DFT results

## CdPbSe2 [P4/mmm, tetragonal]
rMS-RPBEl results
conventional cell volume (4 atoms): 106.8 Å³

## ordered BaTe0.25Se0.75 [Im-3m, cubic]
GGA-PBEsol results
conventional cell volume (16 atoms): 510.5 Å³

## TiHfTaGe6 [P2]
N12 results
unit-cell volume: 142.9 Å³
number of atoms in the cell: 9

## ordered Zr0.5Ti0.5Se2 [P2/m, monoclinic]
LDA results
unit-cell volume: 131.1 Å³
number of atoms in the cell: 6
volume per atom: 21.86 Å³

## B1 indium nitride
PBE+D3(BJ) results
conventional cell volume (8 atoms): 101.9 Å³

## S2Sn3Te4 [P3m1, trigonal]
rVV10 results
unit-cell volume (Z = 1): 261.7 Å³

## BiCl6CsMn [P312, trigonal]
r²SCAN+U+rVV10 results
unit-cell volume: 308.3 Å³
number of atoms in the cell: 9

## AuInO [P4/mmm, tetragonal]
SevenNet-l3i5 (machine-learned potential) results
unit-cell volume: 50.99 Å³
number of formula units Z: 1
volume per atom: 17.00 Å³

## BiNbO6Sr2 [P4/mmm, tetragonal]
MACE-MPA-0 (machine-learned potential) results
cell volume (10 atoms): 155.6 Å³

## ordered ZnPbAs0.5PSb0.5 [C2, monoclinic]
HSE03 results
unit cell volume: 430.3 Å³
number of atoms in the cell: 16
volume per atom: 26.89 Å³

## Al2NiPd6 [Fmmm, orthorhombic]
GGA-PBEsol results
unit cell volume: 495.5 Å³
number of formula units Z: 4
volume per atom: 13.76 Å³

## HfNY [P-6m2, hexagonal]
LDA results
unit cell volume (6 atoms): 99.59 Å³

## N14Re7Zr2 [C2221, orthorhombic]
r²SCAN results
unit cell volume: 1062 Å³
number of formula units Z: 4

## Al7Bi4CoO18 [P2, monoclinic]
PBE+U results
cell volume: 369.0 Å³
number of atoms in the cell: 30

## MoRu4 [P-6m2, hexagonal]
PET-OMat-S (machine-learned potential) results
unit-cell volume (Z = 2): 141.6 Å³
volume per atom: 14.16 Å³

## CoH6Ni3 [P1, triclinic]
r²SCAN results
cell volume: 63.50 Å³
number of formula units Z: 1

## Pt8Ta [I4/mmm, tetragonal]
GFN1-xTB (tight binding) results
volume of the conventional unit cell: 298.9 Å³
number of formula units Z: 2

## SeSn2Te4Zn3 [Cm, monoclinic]
PET-MAD-S 1.6 (machine-learned potential) results
volume of the conventional unit cell: 645.6 Å³
number of formula units Z: 2

## wurtzite zinc oxide
optB88-vdW results
unit cell volume: 48.34 Å³
number of formula units Z: 2

## HfTiGe2O8 [Cmmm]
r²SCAN results
conventional cell volume: 250.0 Å³
number of formula units Z: 2

## GdMn5P3 [Cmcm, orthorhombic]
PBE+U results
volume of the unit cell (Z = 4): 487.8 Å³

## Li11P5Ti [Cm, monoclinic]
GGA-PBEsol results
cell volume V (34 atoms): 508.0 Å³

## FeO6Sc2Y [Ibca, orthorhombic]
r²SCAN+U results
cell volume V: 982.4 Å³
number of formula units Z: 8

## K2O5Zr2 [C2/m, monoclinic]
GGA-PBEsol results
volume of the conventional unit cell: 323.8 Å³
number of formula units Z: 2
volume per atom: 17.99 Å³